First-principles data

When Ti5Rh3 (P4/mmm) is calculated with r2SCAN meta-GGA, the cell volume is 121.0 Å³ and the number of atoms in the cell is 8.
When α-Zn2V2O7 is calculated with r2SCAN meta-GGA, the cell volume (44 atoms) is 579.0 Å³.
When Ga7P4As3 (R3m) is calculated with r2SCAN meta-GGA, the cell volume (hexagonal axes) is 893.6 Å³ and the number of atoms in the cell is 42.
When ThNi2Si2 (I4/mmm) is calculated with r2SCAN meta-GGA, the cell volume is 157.6 Å³ and the number of atoms in the cell is 10.
We ran GFN1-xTB (tight binding) on Mo2S3Se (P3m1) (remark: doubtful: it relaxed to a cell whose proportions differ from the given one's by over 8%) and found that its cell volume is 110.7 Å³, its number of formula units Z is 1 and its volume per atom is 18.45 Å³.
We ran DFT (PBE) on InScO3 (R32) and found that its cell volume (hexagonal axes, 30 atoms) is 379.4 Å³.
We ran r2SCAN meta-GGA on Cd4ZnS3Te2 (Cm) and found that its cell volume is 555.6 Å³ and its number of formula units Z is 2.
We ran r2SCAN meta-GGA on Al3UMo4O20 (P-1) and found that its cell volume (Z = 2) is 840.0 Å³.